Computed values

orthorhombic Mg5 Se3 Te2 [Imm2] was studied in PBEsol, where its volume of the conventional unit cell equals 576.2 Å³ and its number of formula units Z equals 2. Within CHGNet 0.3.0 (machine-learned potential), orthorhombic Hf1 O8 Ti3 [Pmm2] (remark: doubtful: it relaxed to a cell whose proportions differ from the given one's by over 8%) is found to have a volume of the conventional unit cell (12 atoms) of 168.1 Å³. Within MACE-MPA-0 (machine-learned potential), AuSn2Sb3 [Cm] is found to have a volume of the conventional unit cell of 823.8 Å³, a number of atoms in the cell of 24 and a volume per atom of 34.33 Å³. C14 SrMg2 [P63/mmc] was studied in r2SCAN, where its volume of the conventional unit cell (12 atoms) equals 375.4 Å³. Within HISS, tetragonal Fe4 Si3 Ti1 [P4/mmm] is found to have a volume of the conventional unit cell of 82.62 Å³ and a number of atoms in the cell of 8. Within PBEsol, rhombohedral K1 O3 Pt2 Rb1 [R-3m] is found to have a volume of the conventional unit cell (hexagonal axes) of 640.5 Å³, a number of formula units Z of 3 and a volume per atom of 30.50 Å³. trigonal Ag2 Au1 Ni3 [P-3m1] was studied in PBE, where its volume of the conventional unit cell (Z = 1) equals 85.55 Å³. Y3SbTe3 [Pm-3m] was studied in r2SCAN+rVV10, where its volume of the conventional unit cell equals 229.8 Å³ and its number of formula units Z equals 1.